Simulation summary

DFT-r2SCAN gives LiGeCl3 (R-3) a density of 2.51 g/cm³, an energy above competing phases of 50 meV/atom and a cohesive energy of 3.18 eV/atom.

DFT-r2SCAN gives LaPO4 (I41/amd) a density of 4.69 g/cm³, an energy above competing phases of 42 meV/atom and a cohesive energy of 6.37 eV/atom. Experiment gives LaPO4 (monazite, P21/c) a density of 5.08 g/cm³ (calculated from cell).

r2SCAN+rVV10 gives the sodium zinc arsenide NaZn<sub>4</sub>As<sub>3</sub> (R-3m, #166) a density of 5.33 g/cm³, an energy above competing phases of -15 meV/atom and a cohesive energy of 2.47 eV/atom.

DFT-r2SCAN gives CuMg4Ni2O8 (P-1) a density of 4.66 g/cm³ and a cohesive energy of 4.88 eV/atom.